Q: What does r2SCAN give for GeSi7C2 in Imm2?
A: The unit-cell volume is 315.4 Å³ and the number of formula units Z is 2.

Task: estimate the r²SCAN+D3(BJ)-ATM result for ScZrZn2 intermetallic in Cmcm.
Answer: unit cell volume (16 atoms) 290.4 Å³

Task: estimate the r²SCAN+rVV10 result for Ge1 Hg2 Se4 in Pc.
Answer: cell volume V 371.3 Å³, number of formula units Z 2 and volume per atom 26.52 Å³

Q: What does MACE-MPA-0 (machine-learned potential) give for La4HfZr3Ge4 in C2/m?
A: The unit cell volume is 616.0 Å³ and the number of formula units Z is 2.

Task: estimate the PBE result for CrB-type LuGa.
Answer: volume of the unit cell 179.4 Å³ and number of atoms in the cell 8

Q: What does BLYP+D3(BJ) give for aluminum(III) oxide in R3m?
A: The unit cell volume (hexagonal axes, 15 atoms) is 138.2 Å³.

Q: What does optPBE-vdW give for calcite-type magnesium carbonate?
A: The volume of the unit cell (hexagonal axes, 30 atoms) is 286.5 Å³ and the volume per atom is 9.550 Å³.

Q: What does r²SCAN+rVV10 give for B2 S2 Se1 in I-42d?
A: The conventional cell volume (Z = 16) is 1604 Å³.

Task: estimate the r²SCAN+rVV10 result for Tl4ZrO4 (thallium zirconium oxide) in I-4.
Answer: volume of the conventional unit cell 389.2 Å³ and number of formula units Z 2

Task: estimate the PBE result for iron gallium telluride in P6_3/mmc.
Answer: volume of the unit cell 247.0 Å³ and number of formula units Z 2

Q: What does r2SCAN give for V3Re3Os2B4 (vanadium rhenium osmium boride) in Pm?
A: The cell volume (12 atoms) is 131.6 Å³ and the volume per atom is 10.97 Å³.

Q: What does r²SCAN+U give for manganese(IV) fluoride in I4_1/a?
A: The cell volume is 964.0 Å³, the number of atoms in the cell is 80 and the volume per atom is 12.05 Å³.

Q: What does r²SCAN+rVV10 give for P12 S5 Sn5 in Pm?
A: The cell volume V (44 atoms) is 998.8 Å³.

Q: What does SevenNet-0 (machine-learned potential) give for ordered Hg0.125Mg0.875Te in Pm?
A: The volume of the conventional unit cell is 556.9 Å³ and the number of atoms in the cell is 16.

Task: estimate the HSE06+D3 result for ZnSb2O6 in P42/mnm.
Answer: cell volume V 199.1 Å³ and number of atoms in the cell 18

Q: What does r²SCAN+rVV10 give for Rb3Ca2Cl7 (rubidium calcium chloride) in I4/mmm?
A: The volume of the unit cell (24 atoms) is 757.0 Å³ and the volume per atom is 31.54 Å³.